{"formula": "Li3Ti3Ir3SnSi2", "sg": "Imm2, No. 44", "case": "+1.5% biaxial strain parallel to (100)", "xc": "DFT-r2SCAN", "lowest optical phonon at the zone centre (negative if imaginary) [cm⁻¹]": 98.89}
{"formula": "SrAu2In3", "sg": "C2/m, No. 12", "xc": "DFT-r2SCAN", "states at the Fermi level per eV per atom of its element (Sr 4d)": 0.41, "states at the Fermi level per eV per atom of its element (Au 5d)": 0.073, "states at the Fermi level per eV per atom of its element (In 5s)": 0.058, "states at the Fermi level per eV per atom of its element (In 5p)": 0.43}
{"formula": "hafnium disulfide monolayer in contact with zinc(0001)", "xc": "r²SCAN+rVV10", "unrelaxed work of separation [J/m²]": 0.438, "spacing [Å]": 3.019, "work function of the contact [eV]": 4.432, "change of vacuum level on adding the sheet [eV]": 0.675}
{"formula": "KLuGeSe3", "sg": "P21/m, No. 11", "xc": "r²SCAN+rVV10", "band centre from the valence band top (filled shells, Ge 4s) [eV]": -7.36, "electrons per atom (filled shells, Ge 4p)": 2.2, "electrons per atom (filled shells, Se 4p)": 4.7, "band centre from the valence band top (filled shells, Se 4p) [eV]": -2.44}
{"formula": "MgBe2Te3", "sg": "Cc, No. 9", "case": "calculated at 300 K", "xc": "r²SCAN+rVV10", "cubic forces at classical thermal displacements percent of harmonic": 19, "four phonon percent of heat carrying phonons scattering": 10, "tunnelling percent of conductivity": 1}
{"formula": "AuIn5Te8", "sg": "C2, No. 5", "xc": "r²SCAN+rVV10", "nearest neighbours (Au–Te) [Å]": 2.73, "nearest neighbours (In–Te) [Å]": 2.77}
{"formula": "Sr2GaN", "sg": "Cmcm", "case": "(130) surface", "xc": "DFT-r2SCAN", "surface energy [J/m2]": 0.53}
{"formula": "R-3m KNdS2(10-14) on I4/mmm Ba3In2O6(001)", "xc": "r²SCAN+rVV10", "work of separation [J/m²]": 1.28, "shortest distance across [Å]": 2.36, "interface dipole [eV]": 1.63}
{"formula": "CaLa2GeO6", "sg": "R-3, No. 148", "xc": "DFT-r2SCAN", "energy above hull [meV/atom]": 58, "cohesive energy [eV/atom]": 6.20, "density [g/cm³]": 6.16}
{"formula": "scandium trialuminide (111) on top of Ti-terminated Ti2AlN(0001)", "xc": "r²SCAN+rVV10", "work of separation [J/m²]": 3.79, "work of adhesion (at most twice the metal's surface energy) [J/m²]": 3.00, "contact angle [degrees]": 0, "spacing [Å]": 2.31}
{"formula": "FeCo3", "sg": "Fm-3m", "xc": "DFT-PBEsol", "plasma energy (carriers by spin, majority) [eV]": 5.5, "states at Fermi level (carriers by spin, majority) [per eV per atom]": 0.15, "electron phonon coupling lambda (carriers by spin, majority)": 0.12, "transport electron phonon coupling (carriers by spin, majority)": 0.11, "plasma energy (carriers by spin, minority) [eV]": 4.4, "states at Fermi level (carriers by spin, minority) [per eV per atom]": 1.20}
{"formula": "ordered CuSb0.5As0.5", "sg": "Amm2, No. 38", "xc": "DFT-r2SCAN", "field gradient Vzz (Sb) [×10²¹ V/m²]": -27.0, "field gradient's asymmetry (Sb)": 0.22, "quadrupole coupling size (Sb) [MHz]": 354, "highest NQR line (Sb) [MHz]": 105, "field gradient Vzz (As) [×10²¹ V/m²]": -16.4, "field gradient's asymmetry (As)": 0.07}
{"formula": "FrRbSnO3", "sg": "C2/c, No. 15", "xc": "DFT-r2SCAN", "energy above hull [meV/atom]": 2, "density [g/cm³]": 6.18, "formation energy with spin-orbit coupling [eV/atom]": -1.713}
{"formula": "Ba2YCu5S6(100)", "sg": "C2/m, No. 12", "case": "top layer Ba, then S, from the bulk band edges", "xc": "DFT-r2SCAN", "surface electron affinity [eV]": 1.38}
{"formula": "ordered Cs0.6Rb0.4H", "sg": "C2/m, No. 12", "xc": "r²SCAN+rVV10 shifted to the HSE06 gap", "refractive index at long wavelengths": 1.69, "electronic permittivity": 2.87, "refractive index at 589 nm": 1.75, "birefringence at long wavelengths": 0.020, "birefringence at 589 nm": 0.023, "Abbe number": 14}
{"formula": "La3Ir4Ga7", "sg": "C2/m, No. 12", "xc": "DFT-r2SCAN", "states at the Fermi level [per eV per atom]": 0.47}